DFT results

## yttrium scandate (YScO₃) (#156)
MACE-MPA-0+D3(BJ) (machine-learned potential) results
unit cell volume (Z = 1): 61.88 Å³

## CrO₃V (#161)
vdW-DF-cx results
unit cell volume (hexagonal axes, Z = 6): 285.9 Å³